BSb (space group F-43m) | SevenNet-l3i5 (machine-learned potential) | unit cell volume (8 atoms): 147.4 Å³